{"compound": "TlPbTe2F2", "space_group": "P21/m", "method": "r2SCAN+rVV10, from the optical spectrum", "plasma energy of the free electrons [eV]": 5.69}
{"compound": "tetragonal BaCu2Sb2", "space_group": "I4/mmm, No. 139", "method": "r2SCAN, from the optical spectrum", "plasma energy of the free electrons [eV]": 2.91}
{"compound": "hexagonal BaMg3Te", "space_group": "P-6m2, No. 187", "system": "wavelength: 532, thickness: 10", "method": "PBEsol, from the optical spectrum", "plasma energy of the free electrons [eV]": 2.10}
{"compound": "orthorhombic YRe2AlC", "space_group": "Cmcm, No. 63", "method": "r2SCAN, from the optical spectrum", "plasma energy of the free electrons [eV]": 3.61}